Calculated properties

UTiI6 [C2/m]; r²SCAN+U+rVV10; unit cell volume: 655.5 Å³; number of atoms in the cell: 16
RbAlTeS [Cc]; HSEsol; unit cell volume: 530.1 Å³; number of atoms in the cell: 16
HfZr3B4 [Cm]; HSE06 hybrid DFT; cell volume V: 213.0 Å³; number of atoms in the cell: 16; volume per atom: 13.31 Å³
Sc<sub>6</sub>NiRu<sub>2</sub>Ir<sub>3</sub> [C2/m]; r²SCAN+SOC; volume of the conventional unit cell (Z = 2): 391.3 Å³; volume per atom: 16.30 Å³
CoCu [P2/m]; DFT (PBEsol); cell volume V: 86.98 Å³; number of formula units Z: 4
CsClF2 [R-3m]; r2SCAN meta-GGA; cell volume V (hexagonal axes): 263.4 Å³; number of atoms in the cell: 12
Rh<sub>3</sub>PtAl<sub>4</sub> [Pmmm]; PET-OMat-S (machine-learned potential); conventional cell volume: 110.7 Å³; number of atoms in the cell: 8
In<sub>6</sub>S<sub>7</sub> [P2<sub>1</sub>/m]; HSE06 hybrid DFT; volume of the conventional unit cell (Z = 2): 611.5 Å³
YSc<sub>2</sub>InN<sub>4</sub> [Pmmm]; optB88-vdW; volume of the conventional unit cell: 102.3 Å³; number of atoms in the cell: 8
NbTiO<sub>4</sub> [Cm]; PET-MAD-S 1.6 (machine-learned potential); unit cell volume: 302.1 Å³; number of atoms in the cell: 24; volume per atom: 12.59 Å³
YNi4P2 [P42/mnm]; r²SCAN+rVV10; cell volume V: 176.7 Å³; number of atoms in the cell: 14
CeAl<sub>2</sub> [P6/mmm]; r2SCAN meta-GGA; volume of the conventional unit cell (3 atoms): 68.25 Å³
TiO<sub>2</sub> [C2/c]; r2SCAN meta-GGA; conventional cell volume: 773.3 Å³; number of atoms in the cell: 48
NaCuHgSnSSe3 [P1]; r2SCAN meta-GGA; unit cell volume (Z = 1): 211.8 Å³
NbV<sub>4</sub>N<sub>2</sub> [C2/m]; r2SCAN meta-GGA; volume of the conventional unit cell: 161.8 Å³; number of formula units Z: 2
CuO [Fm-3m]; r2SCAN meta-GGA; conventional cell volume (Z = 4): 73.65 Å³; volume per atom: 9.207 Å³
cuprite (Cu<sub>2</sub>O); DFT-LDA; unit-cell volume (Z = 2): 73.27 Å³
CaLaSiI<sub>3</sub> [P-3m1]; r2SCAN meta-GGA; conventional cell volume: 439.7 Å³; number of formula units Z: 2
PdCu2Cd2 [R-3m]; r2SCAN meta-GGA; cell volume V (hexagonal axes, Z = 3): 233.8 Å³
Ca<sub>3</sub>Ag<sub>3</sub>P<sub>2</sub>As [P-6]; PET-OMat-S (machine-learned potential); cell volume V: 186.7 Å³; number of formula units Z: 1; volume per atom: 20.75 Å³
HfZrAsP [R3m]; PET-OMAD-S (machine-learned potential); unit cell volume (hexagonal axes, 12 atoms): 224.2 Å³
CaCoRuSi<sub>2</sub> [Cmme]; r2SCAN meta-GGA; conventional cell volume (Z = 4): 318.2 Å³
zinc-blende InP; r2SCAN meta-GGA; cell volume: 205.8 Å³; number of formula units Z: 4
Ti<sub>3</sub>Te<sub>2</sub>Se [R32]; DFT (PBEsol); conventional cell volume (hexagonal axes, Z = 3): 344.8 Å³
HfRhGe [P-62m]; DFT (PBEsol); cell volume V: 145.1 Å³; number of formula units Z: 3
ScZnPS [P3m1]; r²SCAN+rVV10; unit cell volume (4 atoms): 76.60 Å³
CuInSSe [P3m1]; DFT (PBE); volume of the unit cell: 95.45 Å³; number of formula units Z: 1
tetragonal YNbO<sub>4</sub> [I4<sub>1</sub>/a]; optPBE-vdW; volume of the unit cell (Z = 4): 304.8 Å³; volume per atom: 12.70 Å³
fluorite-type SnO<sub>2</sub>; rigid-ion Morse (force field); volume of the unit cell (12 atoms): 130.5 Å³
Sc<sub>2</sub>PtZn<sub>16</sub> [R3m]; r2SCAN meta-GGA; unit-cell volume (hexagonal axes, 57 atoms): 849.9 Å³
CaCO<sub>3</sub> [Pnma]; MACE-MPA-0 (machine-learned potential); cell volume: 256.7 Å³; number of formula units Z: 4
VMoO<sub>5</sub> [I4mm]; PET-MAD-S 1.6 (machine-learned potential); volume of the conventional unit cell (Z = 2): 228.7 Å³